DFT results

Pd9CdIn2 in P-3m1 was studied in SevenNet-0 (machine-learned potential), where its cell volume (12 atoms) equals 198.4 Å³.